First-principles data

Formula & Space group & System & Method & Magnetic energy difference E_disordered − E_ordered [meV per spin] & Local magnetic moment size in the magnetically disordered state relative to the ordered state [%] & P(spin-disordered) − P(spin-ordered) [GPa] \\
\hline
Mn2GeSiTe6 & R3 & transition: Curie & DFT-PBE & 42 & 98 & -0.1 \\
Co2RhCl6 & Pnnm & transition: Néel & DFT-r2SCAN & 21 & 101 & 0.1 \\
orthorhombic MnCoSi & - & transition: Curie & DFT-PBE & 65 & 88 & 0.0 \\